Computed values

formula; space group; method; result
orthorhombic Cs3AuSe; Pnma; PBE; "unit cell volume 1119 Å³; number of atoms in the cell 20; volume per atom 55.97 Å³"
AgVI3; Pnma; r2SCAN; "unit cell volume 686.0 Å³; number of atoms in the cell 20"
antifluorite Li2Se; Fm-3m; PBE+D3(BJ); unit cell volume (12 atoms) 203.2 Å³
hexagonal Ti6SnBi2; P-62m; PBEsol; unit cell volume (9 atoms) 173.9 Å³
hexagonal Mn3RhH; P63/mmc; r2SCAN; "unit cell volume 116.3 Å³; number of formula units Z 2; volume per atom 11.63 Å³"
orthorhombic TiNi5; Cmmm; r2SCAN; "unit cell volume 132.8 Å³; number of formula units Z 2"
cubic TiNbF6; Fm-3m; r2SCAN; unit cell volume (32 atoms) 520.6 Å³
tetragonal ZrPtGe2; P4/nmm; LDA; "unit cell volume 133.9 Å³; number of formula units Z 2"
monoclinic Y2HfTiO7; Cm; PBE; "unit cell volume (44 atoms) 569.6 Å³; volume per atom 12.95 Å³"
anti-K2NiF4-type Ca4P2O; -; vdW-DF-cx; unit cell volume (14 atoms) 296.2 Å³
orthorhombic Y2SeO5; Aem2; r2SCAN+rVV10; unit cell volume (Z = 8) 909.2 Å³
triclinic BiMn16Si15O48; P1; r2SCAN+U; "unit cell volume 940.8 Å³; number of atoms in the cell 80; volume per atom 11.76 Å³"
M-type hexaferrite BaFe12O19; -; PBE; "unit cell volume (64 atoms) 695.0 Å³; volume per atom 10.86 Å³"
monoclinic Lu2Ge2O7; C2/m; r2SCAN+D3(BJ); unit cell volume (Z = 2) 296.2 Å³
monoclinic HfLi4Hg; C2/m; PBEsol; unit cell volume (Z = 2) 217.5 Å³
monoclinic Ge2C3; C2/m; HSE06; "unit cell volume 214.3 Å³; number of formula units Z 4; volume per atom 10.71 Å³"